First-principles data

formula & symmetry & theory & remark & result \\
\hline
Er$_2$SiO$_5$ & #14 & r2SCAN & 4f moments left out & total magnetization 0.00 μB per formula unit \\
Na$_2$MgHfTe$_4$ & #10 & r²SCAN+rVV10 & - & total spin moment per formula unit 0.00 μB \\
hexagonal Laves phase GdRu$_2$ & - & revPBE+D3 & - & magnetic moment per formula unit 6.8 μB \\
Nb$_{15}$SnC$_8$ & #8 & r2SCAN & - & total magnetic moment per formula unit 0.00 μB \\
TaMn$_3$S$_8$ & #166 & HSE06 & another spin order may be lower & magnetic moment 10.00 μB per formula unit \\
YTh$_5$ & #65 & r2SCAN & - & total spin moment 0.00 μB/formula unit \\
SrCaRuH$_6$ & #216 & r²SCANh & - & net magnetic moment 0.00 μB/formula unit \\
RbTlO$_2$ & #122 & r2SCAN & - & magnetic moment 0.00 μB/formula unit \\